Simulation summary

AgMg$_2$GaS$_4$ (I$\bar{4}$2m), conduction electrons
functional: HSE06 + SOC
Seebeck coefficient α for a doping density of 1e+18/cm³ at 900 K: -456 μV K⁻¹
Seebeck coefficient α for a doping density of 1e+19/cm³ at 900 K: -262 μV K⁻¹
Seebeck coefficient α for a doping density of 1e+20/cm³ at 900 K: -101 μV K⁻¹

LuInSe$_2$ (R3m)
functional: HISS
wavenumber of the lowest-lying optical phonon at the Brillouin zone centre (negative if imaginary): 38.13 cm^-1

KTlWF6 (P-31c)
functional: hybrid DFT (HSE06)
calculated E$_g$: 1.95 eV

AgCu$_2$NiCl$_6$ (P$\bar{1}$)
functional: r2SCAN+U
net magnetic moment μ: 0.10 Bohr magnetons per atom